Calculated properties

| Crystal | Symmetry | Functional | Specific heat capacity at room temperature [J g⁻¹ K⁻¹] | Electronic contribution to the heat capacity [J/(mol K)] |
|---|---|---|---|---|
| tetragonal Nb5 P4 Pd4 | I4/m, #87 | DFT-r2SCAN | 0.299 | 4 |
| Ti2Ge3Si | C2221 | DFT-r2SCAN | 0.412 | 1.2 |
| cubic C8 Ta1 Ti7 | Fm3̄m, #225 | DFT-r2SCAN | 0.459 | 2 |
| tetragonal Ca1 Ge2 Rh2 | I4/mmm, #139 | DFT-r2SCAN | 0.306 | 1.0 |
| CaF2-type nickel disilicide (NiSi2) | - | DFT-r2SCAN | 0.570 | 0.6 |
| B20 RuGe | P2₁3, #198 | DFT-r2SCAN | 0.271 | 0.4 |
| Ti5Al2C3 | R-3m | DFT-r2SCAN | 0.587 | 2 |
| La3V2N6 | I4/mmm | DFT-r2SCAN | 0.372 | 2 |
| hexagonal Ca1 Hg2 | P6/mmm, #191 | DFT-r2SCAN | 0.178 | 0.9 |
| W2Co21B6 | Fm-3m | DFT-r2SCAN | 0.377 | 17 |
| hexagonal magnesium diboride (MgB2) | - | DFT-r2SCAN | 1.09 | 0.6 |
| hexagonal C1 Ga2 Mo2 | P6₃/mmc, #194 | DFT-r2SCAN | 0.319 | 1.5 |
| cubic Cu3 Mn1 | Pm3̄m, #221 | DFT-r2SCAN | 0.401 | 1.2 |
| orthorhombic Pd3 Ti2 | Cmcm, #63 | DFT-r2SCAN | 0.299 | 2.5 |
| tetragonal Ag2 Ge2 Sr1 | I4/mmm, #139 | DFT-r2SCAN | 0.281 | 1.0 |
| monoclinic pentavanadium octasulfide (V5S8) | C2/m, #12 | DFT-r2SCAN | 0.568 | 3 |
| tetragonal P2 Ru2 Sr1 | I4/mmm, #139 | DFT-r2SCAN | 0.321 | 1.0 |
| tetragonal B2 La3 N3 Ni2 | I4/mmm, #139 | DFT-r2SCAN | 0.357 | 3 |
| BaNb7O9 | P4/mmm | DFT-r2SCAN | 0.373 | 3 |
| AlB2-type titanium diboride (TiB2) | - | DFT-r2SCAN | 0.638 | 0.3 |
| orthorhombic MnAl₆ | - | DFT-r2SCAN | 0.736 | 1.4 |